Simulation summary

Calculations on Sb substituting for Te (site 1 of 2) in CdZn3S2Te2 [P3m1] (1 in 8) with HSE06 (remark: doubtful: it includes the strain energy of another functional's geometry) yield a substitution energy of 1.8 eV.
With vdW-DF3-opt2, we obtain for an In dopant on a Sn site (In_Sn) in Zr3Sn [Pm-3m, No. 221] (1/8 substitution) (remark: doubtful: it includes the strain energy of another functional's geometry) a substitution energy of 0.5 eV.
With PBEsol, we obtain for Ru substituting for Sb in Cu3SbS4 [Pmn21] (1 in 4) a substitution energy of 0.1 eV.
Calculations on an Au dopant on a Ru site (Au_Ru) in Nb6RuIn [Pm-3, No. 200] (1/4 substitution) with vdW-DF-cx (remark: doubtful: it includes the strain energy of another functional's geometry) yield a substitution energy of 0.4 eV.
With HSE06, we obtain for a Ca dopant on a Hg site (Ca_Hg) in zinc-blende mercuric selenide [F-43m, No. 216] (1/16 substitution) a substitution energy of -3.1 eV.
Calculations on an In dopant on an Y site (In_Y) in double perovskite Ba2YSbO6 (1/4 substitution) with SG4 yield a substitution energy of 5.4 eV.
Calculations on an Al dopant on a Sn site (Al_Sn) (12-fold site) in ZrTi6Sn4 [C2/m, No. 12] (1/12 substitution) with r²SCAN+SOC (remark: doubtful: it includes the strain energy of another functional's geometry) yield a substitution energy of 0.6 eV.
With r²SCAN+SOC, we obtain for B substituting for Pt in PtTe2 [P-3m1] (1 in 18) (remark: doubtful: it includes the strain energy of another functional's geometry) a substitution energy of 3.0 eV.
Calculations on an Al dopant on a Si site (Al_Si) (site 4 of 9) in Sn2GeSi9 [Pmm2, No. 25] (1/36 substitution) with SG4 yield a substitution energy of 0.7 eV.
Calculations on Ni substituting for In in delafossite CuInO2 [R-3m] (1 in 7) with r²SCAN yield a substitution energy of 1.9 eV.
Calculations on a Ge dopant on a Si site (Ge_Si) (4-fold site) in Co3Si7 [Im-3m, No. 229] (1/28 substitution) with SCAN+rVV10 (remark: doubtful: it includes the strain energy of another functional's geometry) yield a substitution energy of 0.3 eV.
With BEEF-vdW, we obtain for a Mo dopant on a vanadium site (Mo_V) (next to 8 V) in V7Co [Im-3m, No. 229] (1/28 substitution) (remark: doubtful: it includes the strain energy of another functional's geometry) a substitution energy of -0.2 eV.